Simulation summary

CuAgIn2Te4 [Pm]
functional: DFT-r2SCAN
unit cell volume (Z = 1): 258.6 Å³

Si₄GeC₃ [P4̄3m]
functional: DFT-PBEsol
cell volume (8 atoms): 100.8 Å³

IrPd₇Ge₂Si₆ [Pm]
functional: DFT-r2SCAN
volume of the unit cell (16 atoms): 240.4 Å³
volume per atom: 15.03 Å³

FeNiRh₄ [Pmmm]
functional: DFT-r2SCAN
volume of the unit cell: 78.54 Å³
number of atoms in the cell: 6